{"formula": "MnCa2SbO6", "sg": "P-1", "xc": "r²SCAN+U", "total moment μ_tot [μB per formula unit]": 0.00}
{"formula": "PtNi6Sb", "sg": "P-6m2", "xc": "r2SCAN", "total moment μ_tot [μB per formula unit]": 3.18}